| crystal | symmetry | case | functional | remark | result | experiment |
|---|---|---|---|---|---|---|
| NiAgSbS₃ | P2₁2₁2₁, orthorhombic | tin substituting for antimony (Sn_{Sb}), in the growth that favours it most | r2SCAN with HSE06 band edges | - | defect formation energy of the -1 charge state for EF at the valence band edge 1.54 eV | - |
| InCs₃O₃ | P2₁/c, monoclinic | - | r2SCAN+rVV10 | - | K/G 3.00; longitudinal wave speed cL 3.07 km s⁻¹; transverse acoustic velocity 1.48 km s⁻¹; mean sound velocity vm 1.66 km s⁻¹; Debye temperature TD 170 K; κ_min 0.40 W/(m·K) | - |
| Fm3̄m CeO₂(111) on top of P3̄m1 Pr₂O₃(0001) | - | - | r2SCAN+rVV10 | - | interfacial work of separation 2.21 J/m2; smallest cross-interface atomic separation 2.36 Å; interface dipole barrier 0.755 eV | - |
| SrWON2 | P1 | Sr on W's site, site 1a at 0.64 0.62 0.11 | r2SCAN with HSE06 band edges | further charges may be stable | unpaired electron number in the q = 0 state 0.00; unpaired electron number in the q = -1 state 1; unpaired electron number in the q = -2 state 0.00; unpaired electron number in the q = -4 state 0.00 | - |
| ilmenite-type ZnGeO₃ | R3̄, rhombohedral | at 600 K | r2SCAN meta-GGA | - | median free path ℓ of the phonons that carry heat 16 nm; median heat-carrier speed 3.7 km s⁻¹; median relaxation time of heat-carrying phonons 4.1 ps | - |
| ZrHf₄C₄(101) surface | C2/m, monoclinic | - | r2SCAN meta-GGA | - | workfunction 3.4 eV | - |
| Pd₃IrTi₈ | P4/mmm, tetragonal | - | r2SCAN meta-GGA | - | Im ε_inter at ħω = 3 eV 12; Im ε_inter at ħω = 5 eV 11 | - |
| Au₂YLa | Amm2, orthorhombic | - | r2SCAN meta-GGA | - | partial DOS of La 5d states at EF per eV and La atom 0.85; partial DOS of La 4f states at EF per eV and La atom 0.12; partial DOS of Y 4d states at EF per eV and Y atom 0.81; partial DOS of Au 5d states at EF per eV and Au atom 0.038 | - |
| Sn₂TiS₄Se₂ | P3̄m1, trigonal | - | r2SCAN+rVV10 | - | lowest zone-centre optic mode frequency (negative when imaginary) 19.81 1/cm | - |
| IrBa₂O₄ | I4/mmm, tetragonal | +2% biaxial strain in the (001) plane, other dimensions held | r2SCAN meta-GGA | - | mean nearest-neighbour distance 2.235 Å; smallest first-neighbour distance of barium 2.700 Å; maximum distance from Ba to its first-shell neighbors 2.895 Å | - |
| Li₃CoCO₇P | P2₁/m, monoclinic | - | r2SCAN+U shifted to the HSE06 gap | - | refractive index n (λ → ∞) 1.64; electronic contribution to the dielectric constant 2.68; optical constant n at 589 nm 1.65; double refraction at long wavelengths 0.089; optical birefringence at 589 nm 0.093; constringence 62 | - |
| CoMg₃₀CaO₃₂ | P4/mmm, tetragonal | - | r2SCAN+U | - | electron density-of-states effective mass 9.4 m_e; effective density of states in the conduction band at 300 K 7.3e+20 cm⁻³; energy difference from the first conduction band to the next with the same spin 1.00 eV; exchange splitting between the conduction band minima of the two spin channels 1.03 eV; effective mass (holes) 2.1 m_e; hole DOS mass mdh 3.5 m_e | - |
| KFe₂HSe₄O₁₂ | P2, monoclinic | - | r2SCAN+U | - | B0 44 GPa | - |
| PaCs₂OCl₅ | I4mm, tetragonal | - | HSE06 hybrid DFT | - | theoretical Eg^dir 5.26 eV; theoretical Eg^SOC 4.95 eV; theoretical min. direct gap (incl. SOC) 4.96 eV | - |
| zincblende Ge₀.₅Si₀.₅ | F4̄3m, cubic | - | HSE06+D3 | - | V/N 21 Å^3/atom | - |
| ordered LiZnAs₀.₅P₀.₅ | Cm, monoclinic | -1.2% uniaxial strain along [100] | GGA-PBEsol | - | V/N 15 Å^3/atom | - |
| Rh₁₂Sr₂Si₇ | P6̄, hexagonal | - | r2SCAN meta-GGA | - | shear modulus μ 77.0 GPa; E 203 GPa; Poisson's ratio 0.32; volumetric mass density 8.43 g cm⁻³; B 184 GPa; universal anisotropy index A^U 0.46 | - |
| PdMg₂O₄ | Imma, orthorhombic | p-type conduction | HSE06 + spin-orbit coupling | - | Seebeck coefficient at 600 K and a carrier concentration of 1e+18 cm⁻³ 745 μV/K; Seebeck coefficient at 600 K and a carrier concentration of 1e+19 cm⁻³ 547 μV/K; Seebeck coefficient at 600 K and a carrier concentration of 1e+20 cm⁻³ 350 μV/K; Seebeck coefficient at 600 K and a carrier concentration of 1e+21 cm⁻³ 164 μV/K | - |
| Ni₂ZrSc | P4/mmm, tetragonal | on the lattice of ScZrRu2 | r2SCAN meta-GGA | - | DOS near EF (about ±0.2 eV) 0.862 states/eV per atom; average electron speed at the Fermi level 4.165 10⁵ m/s; ħω_p (directional average) 5.292 eV; in-plane Drude plasma frequency 5.446 eV; Drude plasma energy ħω_p along the c axis 4.971 eV; orientation-averaged ρλ product 8.347 10⁻¹⁶ Ω m² | - |
| zincblende MgSe | F4̄3m, cubic | - | DFT-LDA | - | theoretical electronic band gap 2.6 eV | band gap 4.05 eV (zinc blende, 300 K) |
| La4PTe3 | Cmmm | - | r2SCAN+rVV10 | - | colour parameter L* 51; CIELAB a* -8; CIE b* -8; CIELAB chroma 11 | - |
| C32H32N2O4Zn | C2 | - | r2SCAN+rVV10 | - | electron density-of-states effective mass 9.1 m_e; effective density of states in the conduction band at 300 K 6.9e+20 cm⁻³; CB1–CB2 separation 0.07 eV; effective mass (holes) 14 m_e; hole DOS mass mdh 9.4 m_e; NV (300 K) 7.2e+20 cm⁻³ | - |
| Sc4Co3Ni | P4/mmm | - | r2SCAN meta-GGA | - | reflectance dip wavelength 560 nm; reflectance at the local minimum of the reflection spectrum 43 % | - |
| ordered HgTe₀.₈Se₀.₂ | R3m, rhombohedral | p-type conduction | HSE06 + spin-orbit coupling | - | Seebeck coefficient at 300 K and a carrier concentration of 1e+18 cm⁻³ 24 μV/K; Seebeck coefficient at 300 K and a carrier concentration of 1e+19 cm⁻³ 115 μV/K; Seebeck coefficient at 300 K and a carrier concentration of 1e+20 cm⁻³ 63 μV/K | - |